According to r2SCAN meta-GGA, Am<sub>2</sub>(CN<sub>2</sub>)<sub>3</sub> in C2/m, no. 12 has a sizes of spin moments (with spin-orbit coupling, Am) of 5.35 μB and a net spin moment (with spin-orbit coupling) of 11.69 μB per formula unit.